r2SCAN with spin–orbit coupling gives p-type conduction in BaMg2P2 (space group P-3m1) a S at carrier concentration 1e+18 cm⁻³ and T = 600 K of 678 μV K⁻¹, a S at carrier concentration 1e+19 cm⁻³ and T = 600 K of 480 μV K⁻¹, a S at carrier concentration 1e+20 cm⁻³ and T = 600 K of 288 μV K⁻¹ and a S at carrier concentration 1e+21 cm⁻³ and T = 600 K of 125 μV K⁻¹.
r2SCAN+rVV10 predicts that C4H8MgN2O8S (space group P-1) has a density-of-states mass of conduction electrons of 15 m0, an effective density of states for electrons at room temperature of 1.5e+21 per cm³, a gap to the next-higher conduction band of 0.10 eV, an effective mass of a hole (m*h) of 11 m0, a valence band DOS mass of 11 m0 and a hole effective density of states (Nv) at room temperature of 9.4e+20 per cm³.
r2SCAN meta-GGA predicts that Ag2Ca2In (space group Immm) has an EFG Vzz (In) of 2.90 ×10²¹ V/m², an In-site field-gradient asymmetry parameter of 0.49, an absolute value of eQV_zz/h at the indium nucleus of 54.2 MHz and a highest In NQR frequency of 8.85 MHz.
r2SCAN meta-GGA predicts that F6PdSn (space group R-3) has a stiffness coefficient c11 of 46.1 GPa, a stiffness coefficient c12 of 1.1 GPa, a stiffness coefficient c13 of 25.2 GPa, a stiffness coefficient c33 of 63.7 GPa, a stiffness coefficient c44 of 38.3 GPa and a stiffness coefficient c14 of -17.9 GPa.
r2SCAN meta-GGA predicts that CrGe (chromium monogermanide) (space group P2_13) has a formation energy of 0.06 eV atom⁻¹.
r2SCAN meta-GGA predicts that KCoRhSe3 (space group P21/m) has a largest magnetic moment from the spin density integrated over an atomic sphere of 2.17 Bohr magnetons.
r2SCAN meta-GGA predicts that Sc3Se4(111) surface (space group Cmmm) has a γ_surf of 0.64 J/m2.
r2SCAN+D3(BJ) predicts that Bi_Te (site 3 of 4) in HfSnTe4 (space group P3m1) (1 in 16) has a substitution energy E_sub of 1.86 eV.